Calculated properties

Zn<sub>2</sub>SiO<sub>4</sub>-I by r2SCAN => volume of the conventional unit cell (hexagonal axes) 1569 Å³, number of formula units Z 18
TaBiInSbO<sub>8</sub> [Cm] by PBEsol => volume of the conventional unit cell 324.8 Å³, number of atoms in the cell 24, volume per atom 13.53 Å³
BaCu2InSe4 [I-42m] by N12 => volume of the conventional unit cell 397.1 Å³, number of atoms in the cell 16
Zn<sub>4</sub>RbAs<sub>3</sub> [P6<sub>3</sub>/mmc] by r2SCAN+rVV10 => volume of the conventional unit cell 354.2 Å³, number of formula units Z 2, volume per atom 22.14 Å³